{"formula": "Ti2NbCN2", "sg": "I4/mmm", "xc": "PBEsol", "unit-cell volume (Z = 2) [Å³]": 119.2, "volume per atom [Å³]": 9.934}
{"formula": "In2Al2NP3", "sg": "Amm2", "xc": "PBEsol", "unit-cell volume (Z = 2) [Å³]": 317.2}